Computed values

Na4P2S6 [C2/m] by r²SCAN → S a-axis RMS displacement at 298 K 0.128 angstrom, rms vibrational amplitude of S in the b direction at 298 K 0.128 angstrom, rms vibrational amplitude of sulfur in the c direction at 298 K 0.126 angstrom
MnFeTi2O6 [P1, #1] by r²SCAN+U → Ti a-axis RMS displacement at 298 K 0.065 angstrom, rms vibrational amplitude of Ti in the b direction at 298 K 0.064 angstrom, rms vibrational amplitude of titanium in the c direction at 298 K 0.067 angstrom, O a-axis RMS displacement at 298 K 0.074 angstrom, rms vibrational amplitude of O in the b direction at 298 K 0.075 angstrom, rms vibrational amplitude of oxygen in the c direction at 298 K 0.078 angstrom
CdBeSe2 [Pna21, #33] by r²SCAN → Se a-axis RMS displacement at 298 K 0.098 angstrom, rms vibrational amplitude of Se in the b direction at 298 K 0.094 angstrom, rms vibrational amplitude of selenium in the c direction at 298 K 0.093 angstrom
YScO2(O2) [Cm, #8] by r²SCAN → O a-axis RMS displacement at 298 K 0.070 angstrom, rms vibrational amplitude of O in the b direction at 298 K 0.077 angstrom, rms vibrational amplitude of oxygen in the c direction at 298 K 0.074 angstrom
Ni2V2O7 [P21/c, #14] by r²SCAN+U → O a-axis RMS displacement at 298 K 0.087 angstrom, rms vibrational amplitude of O in the b direction at 298 K 0.083 angstrom, rms vibrational amplitude of oxygen in the c direction at 298 K 0.084 angstrom
La2ScCrS6 [P21/c, #14] by r²SCAN → Cr a-axis RMS displacement at 298 K 0.079 angstrom, rms vibrational amplitude of Cr in the b direction at 298 K 0.077 angstrom, rms vibrational amplitude of chromium in the c direction at 298 K 0.075 angstrom, S a-axis RMS displacement at 298 K 0.095 angstrom, rms vibrational amplitude of S in the b direction at 298 K 0.090 angstrom, rms vibrational amplitude of sulfur in the c direction at 298 K 0.091 angstrom
NiCr2GeO6 [R3, #146] by r²SCAN+U → rms vibrational amplitude of oxygen in the c direction at 298 K 0.065 angstrom, root mean square atomic displacement (O, ⊥ c, 298 K) 0.061 angstrom
Ba3YRu2O9 [P63/mmc, #194] by r²SCAN → rms vibrational amplitude of barium in the c direction at 298 K 0.101 angstrom, root mean square atomic displacement (Ba, ⊥ c, 298 K) 0.088 angstrom, rms vibrational amplitude of yttrium in the c direction at 298 K 0.059 angstrom, root mean square atomic displacement (Y, ⊥ c, 298 K) 0.063 angstrom, rms vibrational amplitude of ruthenium in the c direction at 298 K 0.057 angstrom, root mean square atomic displacement (Ru, ⊥ c, 298 K) 0.058 angstrom
BaTb2O4 [Pnma] by r²SCAN → Ba a-axis RMS displacement at 298 K 0.078 angstrom, rms vibrational amplitude of Ba in the b direction at 298 K 0.078 angstrom, rms vibrational amplitude of barium in the c direction at 298 K 0.085 angstrom, Tb a-axis RMS displacement at 298 K 0.069 angstrom, rms vibrational amplitude of Tb in the b direction at 298 K 0.062 angstrom, rms vibrational amplitude of terbium in the c direction at 298 K 0.067 angstrom
usovite-type Ba2CaCuCr2F14 by r²SCAN+U → Ba a-axis RMS displacement at 298 K 0.094 angstrom, rms vibrational amplitude of Ba in the b direction at 298 K 0.099 angstrom, rms vibrational amplitude of barium in the c direction at 298 K 0.101 angstrom, Ca a-axis RMS displacement at 298 K 0.099 angstrom, rms vibrational amplitude of Ca in the b direction at 298 K 0.086 angstrom, rms vibrational amplitude of calcium in the c direction at 298 K 0.083 angstrom
Y5Pt2O12 [C2/m, #12] by r²SCAN → O a-axis RMS displacement at 298 K 0.076 angstrom, rms vibrational amplitude of O in the b direction at 298 K 0.072 angstrom, rms vibrational amplitude of oxygen in the c direction at 298 K 0.077 angstrom
Zr(HPO3)2 [P-3, #147] by r²SCAN+rVV10 → rms vibrational amplitude of zirconium in the c direction at 298 K 0.140 angstrom, root mean square atomic displacement (Zr, ⊥ c, 298 K) 0.070 angstrom, rms vibrational amplitude of hydrogen in the c direction at 298 K 0.138 angstrom, root mean square atomic displacement (H, ⊥ c, 298 K) 0.196 angstrom, rms vibrational amplitude of phosphorus in the c direction at 298 K 0.114 angstrom, root mean square atomic displacement (P, ⊥ c, 298 K) 0.083 angstrom